{"compound": "tetragonal Y5Pd2Sb", "space_group": "I4/mcm, #140", "method": "DFT-r2SCAN", "energy above the hull (EAH) [meV atom⁻¹]": 4, "atomization energy per atom [eV per atom]": 4.75, "D(E_F) [per eV per atom]": 0.63, "band-structure Sommerfeld coefficient γ_band [mJ/(mol K²)]": 11.84, "mass per unit volume [g/cm³]": 6.29, "formation energy with SOC [eV per atom]": -0.830}
{"compound": "TiNbAu", "space_group": "P4/nmm", "system": "(001) surface, 9.2 Å film", "method": "PBEsol+DMFT", "Sommerfeld parameter γ [mJ/(mol K²)]": 11.043}